Simulation summary

crystal & space group & functional & result \\
\hline
Pd$_{5}$PtSn$_{4}$ intermetallic & Immm, orthorhombic & r2SCAN & ħω_p 4.42 eV; rms Fermi velocity ⟨v_F²⟩^(1/2) 6.94 ×10⁵ m/s; electrical resistivity times electron MFP 18.2 ×10⁻¹⁶ Ω m²; lowest plasma frequency ω$_{p}$ 4.05 eV; highest plasma frequency ω$_{p}$ in any direction 4.83 eV; ρλ along the most favorable axis 15.6 ×10⁻¹⁶ Ω m² \\
ordered YGa$_{1.5}$Al$_{0.5}$ & Fmmm, orthorhombic & r2SCAN & ħω_p 4.30 eV; rms Fermi velocity ⟨v_F²⟩^(1/2) 6.32 ×10⁵ m/s; electrical resistivity times electron MFP 17.7 ×10⁻¹⁶ Ω m²; lowest plasma frequency ω$_{p}$ 3.74 eV; highest plasma frequency ω$_{p}$ in any direction 4.65 eV; ρλ along the most favorable axis 15.5 ×10⁻¹⁶ Ω m² \\
MnCu4Zn3 & R-3m & r2SCAN & ħω_p 6.51 eV; rms Fermi velocity ⟨v_F²⟩^(1/2) 7.84 ×10⁵ m/s; electrical resistivity times electron MFP 9.73 ×10⁻¹⁶ Ω m²; lowest plasma frequency ω$_{p}$ 5.66 eV; highest plasma frequency ω$_{p}$ in any direction 6.89 eV; ρλ along the most favorable axis 8.85 ×10⁻¹⁶ Ω m² \\
La2SbTe & R-3m & r2SCAN+rVV10 & ħω_p 3.86 eV; rms Fermi velocity ⟨v_F²⟩^(1/2) 6.63 ×10⁵ m/s; electrical resistivity times electron MFP 22.6 ×10⁻¹⁶ Ω m²; lowest plasma frequency ω$_{p}$ 3.79 eV; highest plasma frequency ω$_{p}$ in any direction 3.99 eV; ρλ along the most favorable axis 21.0 ×10⁻¹⁶ Ω m² \\
In2AlSe4 & I-42m & r2SCAN+rVV10 & ħω_p 3.04 eV; rms Fermi velocity ⟨v_F²⟩^(1/2) 5.44 ×10⁵ m/s; electrical resistivity times electron MFP 31.3 ×10⁻¹⁶ Ω m²; lowest plasma frequency ω$_{p}$ 1.96 eV; highest plasma frequency ω$_{p}$ in any direction 3.46 eV; ρλ along the most favorable axis 26.1 ×10⁻¹⁶ Ω m² \\
europium carbide EuC$_{10}$ & Im$\bar{3}$, cubic & r2SCAN & ħω_p 0.85 eV; rms Fermi velocity ⟨v_F²⟩^(1/2) 2.36 ×10⁵ m/s; electrical resistivity times electron MFP 171 ×10⁻¹⁶ Ω m²; spin polarisation of the current 27 % \\
Sc$_{3}$Zr$_{2}$Bi$_{3}$ intermetallic & P6$_{3}$/mcm, hexagonal & r2SCAN & ħω_p 2.80 eV; rms Fermi velocity ⟨v_F²⟩^(1/2) 3.97 ×10⁵ m/s; electrical resistivity times electron MFP 26.6 ×10⁻¹⁶ Ω m²; lowest plasma frequency ω$_{p}$ 2.33 eV; highest plasma frequency ω$_{p}$ in any direction 3.55 eV; ρλ along the most favorable axis 18.7 ×10⁻¹⁶ Ω m² \\
calcium copper hafnium selenide Ca$_{2}$CuHfSe$_{5}$ & Cmc2$_{1}$, orthorhombic & r2SCAN & ħω_p 1.76 eV; rms Fermi velocity ⟨v_F²⟩^(1/2) 2.76 ×10⁵ m/s; electrical resistivity times electron MFP 46.6 ×10⁻¹⁶ Ω m²; lowest plasma frequency ω$_{p}$ 0.48 eV; highest plasma frequency ω$_{p}$ in any direction 2.50 eV; ρλ along the most favorable axis 24.8 ×10⁻¹⁶ Ω m² \\
ordered Zr$_{0.5}$Ti$_{0.5}$ & Pmma, orthorhombic & r2SCAN & ħω_p 3.79 eV; rms Fermi velocity ⟨v_F²⟩^(1/2) 3.58 ×10⁵ m/s; electrical resistivity times electron MFP 13.2 ×10⁻¹⁶ Ω m²; lowest plasma frequency ω$_{p}$ 3.73 eV; highest plasma frequency ω$_{p}$ in any direction 3.90 eV; ρλ along the most favorable axis 12.6 ×10⁻¹⁶ Ω m² \\
AgSF & P-1 & r2SCAN & ħω_p 1.97 eV; rms Fermi velocity ⟨v_F²⟩^(1/2) 4.36 ×10⁵ m/s; electrical resistivity times electron MFP 59.5 ×10⁻¹⁶ Ω m²; lowest plasma frequency ω$_{p}$ 0.47 eV; highest plasma frequency ω$_{p}$ in any direction 3.08 eV; ρλ along the most favorable axis 26.7 ×10⁻¹⁶ Ω m² \\
MgZn$_{6}$Ga$_{12}$ intermetallic & R$\bar{3}$, rhombohedral & r2SCAN & ħω_p 5.64 eV; rms Fermi velocity ⟨v_F²⟩^(1/2) 8.31 ×10⁵ m/s; electrical resistivity times electron MFP 13.6 ×10⁻¹⁶ Ω m²; lowest plasma frequency ω$_{p}$ 5.51 eV; highest plasma frequency ω$_{p}$ in any direction 5.70 eV; ρλ along the most favorable axis 13.4 ×10⁻¹⁶ Ω m² \\
Co$_{7}$Ni$_{2}$Ir intermetallic & C2/m, monoclinic & r2SCAN & ħω_p 5.46 eV; rms Fermi velocity ⟨v_F²⟩^(1/2) 3.63 ×10⁵ m/s; electrical resistivity times electron MFP 7.87 ×10⁻¹⁶ Ω m²; lowest plasma frequency ω$_{p}$ 5.07 eV; highest plasma frequency ω$_{p}$ in any direction 6.15 eV; ρλ along the most favorable axis 5.70 ×10⁻¹⁶ Ω m² \\
Sc$_{3}$Ni$_{2}$Cu intermetallic & P4/mmm, tetragonal & r2SCAN & ħω_p 5.68 eV; rms Fermi velocity ⟨v_F²⟩^(1/2) 5.49 ×10⁵ m/s; electrical resistivity times electron MFP 8.56 ×10⁻¹⁶ Ω m²; lowest plasma frequency ω$_{p}$ 4.83 eV; highest plasma frequency ω$_{p}$ in any direction 6.06 eV; ρλ along the most favorable axis 7.65 ×10⁻¹⁶ Ω m² \\
Sr2Rh4GeAs3 & P-4m2 & r2SCAN & ħω_p 3.64 eV; rms Fermi velocity ⟨v_F²⟩^(1/2) 4.52 ×10⁵ m/s; electrical resistivity times electron MFP 17.8 ×10⁻¹⁶ Ω m²; lowest plasma frequency ω$_{p}$ 2.18 eV; highest plasma frequency ω$_{p}$ in any direction 4.19 eV; ρλ along the most favorable axis 13.5 ×10⁻¹⁶ Ω m² \\
LuMo6Se8 & R-3 & r2SCAN & ħω_p 1.27 eV; rms Fermi velocity ⟨v_F²⟩^(1/2) 1.58 ×10⁵ m/s; electrical resistivity times electron MFP 51.3 ×10⁻¹⁶ Ω m²; lowest plasma frequency ω$_{p}$ 0.87 eV; highest plasma frequency ω$_{p}$ in any direction 1.82 eV; ρλ along the most favorable axis 25.2 ×10⁻¹⁶ Ω m² \\
YAuGe & P-62m & r2SCAN & ħω_p 1.27 eV; rms Fermi velocity ⟨v_F²⟩^(1/2) 3.27 ×10⁵ m/s; electrical resistivity times electron MFP 115 ×10⁻¹⁶ Ω m²; lowest plasma frequency ω$_{p}$ 0.93 eV; highest plasma frequency ω$_{p}$ in any direction 1.78 eV; ρλ along the most favorable axis 60.9 ×10⁻¹⁶ Ω m² \\